Crystal, Symmetry, System, lab value, Method, Result
ZrMoPt4, Pmmm, -, -, PET-MAD-S 1.6 (machine-learned potential), lowest optical phonon at the zone centre (negative if imaginary) 72.19 cm⁻¹
ScMoN3, Pmc21, -, -, hybrid DFT (HSE06), lowest optical phonon at the zone centre (negative if imaginary) 102.0 cm⁻¹
CH3N3O2S, P-1, at 0.5 GPa, -, rVV10, lowest optical phonon at the zone centre (negative if imaginary) 53.11 cm⁻¹
fluorite-type PtAl2, Fm-3m, uniaxial strain ε = -2.4% along [111], -, DFT-PBEsol, lowest optical phonon at the zone centre (negative if imaginary) 239.1 cm⁻¹
K3NbO4, I4/mmm, -, -, DFT (r2SCAN), lowest optical phonon at the zone centre (negative if imaginary) -512.2 cm⁻¹
Sc2ZrN3, Immm, uniaxial strain ε = -1% along [010], -, DFT-PBEsol, lowest optical phonon at the zone centre (negative if imaginary) 218.8 cm⁻¹
PdCu2, C2/m, 8 GPa, -, EAM (force field), lowest optical phonon at the zone centre (negative if imaginary) 115.2 cm⁻¹
CdBe2S2Se, Imm2, -, -, DFT (r2SCAN), lowest optical phonon at the zone centre (negative if imaginary) 86.19 cm⁻¹; mean electronic relative permittivity 5.572; long-wavelength refractive index (mean over directions) 2.361
RhAl3, Pmmn, -, -, PET-OMat-S (machine-learned potential), lowest optical phonon at the zone centre (negative if imaginary) 104.4 cm⁻¹
ScAgPtZn, F-43m, -, -, PET-OMat-S (machine-learned potential), lowest optical phonon at the zone centre (negative if imaginary) 77.70 cm⁻¹
Na2SrOsO6, Fm-3m, -, -, DFT-PBEsol, lowest optical phonon at the zone centre (negative if imaginary) -142.3 cm⁻¹; birefringence (extraordinary less ordinary index) 0.000
Sc3Ni2Zn, P4/mmm, -, -, DFT-PBEsol, lowest optical phonon at the zone centre (negative if imaginary) 93.89 cm⁻¹
Ra2ZnSO6, Fm-3m, -, -, hybrid DFT (HSE06), lowest optical phonon at the zone centre (negative if imaginary) -115.9 cm⁻¹
rhombohedral BiFeO3, R3c, +1% biaxial strain in the (10-10) plane, -, PET-OMat-S (machine-learned potential), lowest optical phonon at the zone centre (negative if imaginary) 82.10 cm⁻¹
YPdHgGe2, I-4m2, -, -, MACE-MPA-0 (machine-learned potential), lowest optical phonon at the zone centre (negative if imaginary) 25.21 cm⁻¹
Sc2Al3, P4/m, -, -, DFT-PBEsol, lowest optical phonon at the zone centre (negative if imaginary) 157.1 cm⁻¹; resistivity from phonons at 300 K (in the basal plane) 45.77 μΩ cm; resistivity from phonons at 300 K (along c) 37.76 μΩ cm; electron-phonon coupling constant λ 0.263; electrons' mean free path at 300 K 5.932 nm
KBa2SbO, P4/mmm, -, -, MACE-MPA-0+D3(BJ) (machine-learned potential), lowest optical phonon at the zone centre (negative if imaginary) 25.90 cm⁻¹
BaPdZn2, R-3m, "+3.6% biaxial strain in the (0001) plane, other dimensions held", -, DFT-PBEsol, lowest optical phonon at the zone centre (negative if imaginary) 45.02 cm⁻¹
BaP2O6, P-31m, -, BaP2O6 (amorphous): refractive index 1.5899 (at 546.1 nm), DFT (r2SCAN), lowest optical phonon at the zone centre (negative if imaginary) 101.8 cm⁻¹; mean electronic relative permittivity 3.087; long-wavelength refractive index (mean over directions) 1.757; birefringence (extraordinary less ordinary index) 0.002
Ti3Ni2Ga, P4/mmm, -, -, hybrid DFT (HSE06), lowest optical phonon at the zone centre (negative if imaginary) 74.77 cm⁻¹
GeC2N4, Pn-3m, with the lattice vectors of SiC2N4, -, PET-MAD-S 1.6+D3(BJ) (machine-learned potential), lowest optical phonon at the zone centre (negative if imaginary) -313.3 cm⁻¹
RbScO2, I-42d, 3 GPa, -, r2SCAN+D3(BJ), lowest optical phonon at the zone centre (negative if imaginary) 88.06 cm⁻¹; mean electronic relative permittivity 3.152; long-wavelength refractive index (mean over directions) 1.776; birefringence (extraordinary less ordinary index) -0.054
RuIr5, Cmmm, biaxially strained by +3% in the (001) plane, -, DFT-PBEsol, lowest optical phonon at the zone centre (negative if imaginary) 94.74 cm⁻¹
HfFeGa5, P4/mmm, -, -, DFT (r2SCAN), lowest optical phonon at the zone centre (negative if imaginary) 99.18 cm⁻¹
Sb2SO6, C2/c, -, -, DFT (r2SCAN), lowest optical phonon at the zone centre (negative if imaginary) 44.54 cm⁻¹; mean electronic relative permittivity 3.888; long-wavelength refractive index (mean over directions) 1.972
Y2CuAu, Fm-3m, with the lattice vectors of Y2CuGa, -, DFT-PBEsol, lowest optical phonon at the zone centre (negative if imaginary) 61.64 cm⁻¹
LaPdPb, P63mc, -, -, rev-vdW-DF2, lowest optical phonon at the zone centre (negative if imaginary) -26.91 cm⁻¹
chalcopyrite AgAlSe2, -, 1 GPa, -, DFT-PBEsol, lowest optical phonon at the zone centre (negative if imaginary) 20.14 cm⁻¹
LaNi2PO, Cmcm, -, -, hybrid DFT (HSE06), lowest optical phonon at the zone centre (negative if imaginary) 75.15 cm⁻¹
α-FeSi2, -, biaxially strained by -0.8% in the (001) plane, -, SG4, lowest optical phonon at the zone centre (negative if imaginary) 232.3 cm⁻¹
V6RuCo, Pm-3, -, -, PET-OMat-S (machine-learned potential), lowest optical phonon at the zone centre (negative if imaginary) 164.9 cm⁻¹
Mg4Rh3Cu, I4/mmm, -, -, SevenNet-0 (machine-learned potential), lowest optical phonon at the zone centre (negative if imaginary) 93.74 cm⁻¹